Formula & Space group & Case & Theory & Remark & Result \\
\hline
Al₄Ni & R3̄m & - & hybrid DFT (HSE06) & - & lowest optical phonon frequency at Γ (imaginary shown as negative) 96.31 cm-1 \\
AsClSe & P3m1 & (0001) biaxial strain, ε = -1.5% & DFT (LDA) & - & lowest optical phonon frequency at Γ (imaginary shown as negative) 125.1 cm-1 \\
Ag₂Ca₃ & P3̄m1 & - & DFT-PBEsol & - & lowest optical phonon frequency at Γ (imaginary shown as negative) 65.58 cm-1 \\
FePt₂ & Immm & - & MACE-MPA-0 (machine-learned potential) & - & lowest optical phonon frequency at Γ (imaginary shown as negative) 88.46 cm-1 \\
Ti3Rh & Fm-3m & - & vdW-DF-cx & not the ground state & lowest optical phonon frequency at Γ (imaginary shown as negative) 189.5 cm-1 \\
Ag₂Ba₂O₂Se & Immm & - & MACE-MPA-0+D3(BJ) (machine-learned potential) & - & lowest optical phonon frequency at Γ (imaginary shown as negative) -39.41 cm-1 \\
CSi₃ & C2/m & - & DFT (r2SCAN) & - & lowest optical phonon frequency at Γ (imaginary shown as negative) 51.49 cm-1 \\
Hf5Fe4Ga & P4/mmm & - & PET-OMat-S (machine-learned potential) & - & lowest optical phonon frequency at Γ (imaginary shown as negative) 40.10 cm-1 \\
BaCd₂LaSn₂ & P3̄m1 & - & MACE-MPA-0 (machine-learned potential) & - & lowest optical phonon frequency at Γ (imaginary shown as negative) 26.99 cm-1 \\
AsB₄PSb₂ & Pmm2 & under 3 GPa pressure & DFT-PBEsol & - & lowest optical phonon frequency at Γ (imaginary shown as negative) 106.8 cm-1; lattice thermal conductivity (κxx + κyy + κzz)/3 at 300 K 155.4 W/(m·K); directionally averaged lattice thermal conductivity at 300 K without isotope scattering 185.1 W/(m·K) \\
SSe₂TeZn₄ & I4̄2m & - & DFT-PBEsol & - & lowest optical phonon frequency at Γ (imaginary shown as negative) 66.37 cm-1 \\
Al₃CaIr₂ & P4/mmm & - & SevenNet-0 (machine-learned potential) & doubtful: it relaxed to a cell whose proportions differ from the given one's by over 8% & lowest optical phonon frequency at Γ (imaginary shown as negative) 55.50 cm-1 \\
La3YSc4Sb4 & I4mm & +3.6% shear strain between [001] and [100] & DFT-PBEsol & - & lowest optical phonon frequency at Γ (imaginary shown as negative) 71.21 cm-1 \\
Hf₂MoN₄Zr & Pmmm & - & SevenNet-l3i5 (machine-learned potential) & - & lowest optical phonon frequency at Γ (imaginary shown as negative) 26.09 cm-1 \\
Br₅Rb₂STa & I4mm & - & rev-vdW-DF2 & - & lowest optical phonon frequency at Γ (imaginary shown as negative) 16.81 cm-1 \\
Hg2SeTe & P3m1 & +2.25% uniaxial strain along [1-100] & PET-OMAD-S (machine-learned potential) & - & lowest optical phonon frequency at Γ (imaginary shown as negative) 14.26 cm-1 \\
V₂ZnZr₃ & P4/mmm & same cell size and shape as Zr₃Ti₂Zn & PET-OMAD-S (machine-learned potential) & - & lowest optical phonon frequency at Γ (imaginary shown as negative) 64.49 cm-1 \\
CuPt₄ & I4/m & - & DFT-PBEsol & - & lowest optical phonon frequency at Γ (imaginary shown as negative) 103.7 cm-1 \\
ZnSnGePAs & P1 & - & hybrid DFT (HSE06) & - & lowest optical phonon frequency at Γ (imaginary shown as negative) 67.07 cm-1 \\
BiIO₂Zn & I4mm & - & r2SCAN+D4 & - & lowest optical phonon frequency at Γ (imaginary shown as negative) 45.27 cm-1; mean high-frequency relative permittivity 6.092; n_avg (long-wavelength limit, mean over directions) 2.468; birefringence (ne − no) -0.260 \\
GeInLa₂ & P4/mmm & - & PET-MAD-S 1.6 (machine-learned potential) & - & lowest optical phonon frequency at Γ (imaginary shown as negative) 52.03 cm-1 \\
AuIn2 & Fm-3m & -0.75% uniaxial strain along [110] & SOGGA11 & - & lowest optical phonon frequency at Γ (imaginary shown as negative) 120.0 cm-1 \\
CdMgS₂ & P3m1 & - & DFT (r2SCAN) & - & lowest optical phonon frequency at Γ (imaginary shown as negative) 64.42 cm-1 \\
SiSn & P6₃mc & under 1 GPa pressure & DFT-PBEsol & - & lowest optical phonon frequency at Γ (imaginary shown as negative) 41.57 cm-1; lattice thermal conductivity (κxx + κyy + κzz)/3 at 300 K 56.57 W/(m·K); basal-plane (⊥ c) lattice thermal conductivity at T = 300 K 59.37 W/(m·K); c-axis κ_lat at 300 K 50.96 W/(m·K); directionally averaged lattice thermal conductivity at 300 K without isotope scattering 65.71 W/(m·K) \\
Co₄Zn & I4/m & - & PET-OMat-S (machine-learned potential) & - & lowest optical phonon frequency at Γ (imaginary shown as negative) 166.8 cm-1 \\
As₂CsPb₂Rb & C2/m & - & DFT (LDA) & - & lowest optical phonon frequency at Γ (imaginary shown as negative) 35.04 cm-1 \\
Al2Te3 & I41md & - & DFT-PBEsol & - & lowest optical phonon frequency at Γ (imaginary shown as negative) 29.99 cm-1 \\
CuNiRuTa & Pmmm & (001) biaxial strain, ε = -2.4% & DFT-PBEsol & - & lowest optical phonon frequency at Γ (imaginary shown as negative) 140.9 cm-1 \\
Ga₂Ni₃Pd₃ & Pmmm & - & DFT (r2SCAN) & - & lowest optical phonon frequency at Γ (imaginary shown as negative) 89.25 cm-1 \\
As₄Se₃ & R3̄m & - & r2SCAN+D3(BJ) & - & lowest optical phonon frequency at Γ (imaginary shown as negative) 24.26 cm-1 \\
AlLiTe₂ & P3̄m1 & - & PET-OMAD-S (machine-learned potential) & - & lowest optical phonon frequency at Γ (imaginary shown as negative) 92.52 cm-1 \\
HgSSe₄Zn₄ & R3m & +1% biaxial strain in (101̄0), no Poisson relaxation & DFT (r2SCAN) & - & lowest optical phonon frequency at Γ (imaginary shown as negative) 23.40 cm-1 \\